Computed values

1. monoclinic AgZnGaSe3 in Cm: r²SCAN+rVV10 and r²SCAN Frohlich constant for electrons 0.253, binding energy of the electron polaron 7.3 meV, effective mass of the electron polaron 0.11 m_0, hole Fröhlich coupling constant 0.880, h⁺ polaron binding energy 26 meV, polaron-renormalized hole effective mass 1.1 m_0
2. La2Mn2O3Se2 in I4/mmm, (001) surface, ending in half a plane of Se over La, from the bulk band edges: DFT-r2SCAN valence band maximum below the vacuum level 5.22 eV
3. trigonal ordered In0.25Al0.75Sb in P3m1, biaxial ε_∥ = +2%, (11-20) plane: PET-OMat-S (machine-learned potential) lowest Γ-point phonon frequency excluding acoustic modes (imaginary reported as negative) 33.60 1/cm
4. tetragonal CrGaBr2F in P4/mmm, ↑↓↑↓ spin stacking of (110) planes: DFT-PBEsol net magnetic moment μ 0.00 μB per atom
5. monoclinic MgPb2SnTe4 in C2/m: DFT-PBEsol lowest Γ-point phonon frequency excluding acoustic modes (imaginary reported as negative) 44.28 1/cm
6. triclinic MgSc2MoO6 in P1: r²SCAN+U maximum local spin magnetic moment μ_spin within a sphere 1.07 μ_B
7. quadruple perovskite PrCu3Fe4O12, temperature: 600 K: r²SCAN+U lattice thermal conductivity κ_pure of isotopically pure material 5.7 W/mK, ρc_v 3.78 MJ/(m³ K), heat-capacity-weighted anharmonic phonon linewidth as a percentage of frequency 3.2, third- to second-order force ratio F_3/F_2 in percent at classical thermal displacements 20
8. monoclinic TlIn3S5(001) surface in C2/m, a half layer of In termination above S, from the bulk band edges: DFT-HSE06 valence band maximum below the vacuum level 6.18 eV
9. Co2Cu3 in R-3m: DFT-r2SCAN (remark: the magnetic order is undecided) largest local moment 1.91 μ_B, magnetisation μ_0M 0.00 T, spin polarization ratio at the Fermi energy (absolute value) 0.00 %, magnetic energy difference ΔE = E_other − E_FM (lowest-energy other order) -4 meV per magnetic atom
10. triclinic C35H24N2O14Rh2 in P-1: r²SCAN+rVV10 K/μ 2.19, longitudinal elastic wave velocity (v_l) 3.46 km/s, transverse sound velocity 1.84 km/s, mean sound velocity v_m 2.06 km/s, Θ_D 276 K, κ_min 0.81 W/mK
11. trigonal PbPaUS6 in P-31c: r²SCAN+rVV10 in-plane (ab) electron effective mass 20 m_0
12. Mo2B on ZnO(0001): r²SCAN with HSE06 band edges (remark: this method failed its lab check) Schottky barrier Φ_n -0.52 eV, Schottky barrier Φ_p 3.02 eV